Calculated properties

Pb2Cd3S3Te2 in No. 160 by revM06 => theoretical band gap Eg 2.0 eV
Fr2RbSbBr6 in No. 225 by HSE06 => theoretical band gap Eg 3.6 eV
K2Y2TiS6 (potassium yttrium titanium sulfide) in No. 12 by r2SCAN+rVV10 => theoretical band gap Eg 1.5 eV
RbTl2Br3 (rubidium thallium bromide) in No. 71 by HSE06 => theoretical band gap Eg 3.7 eV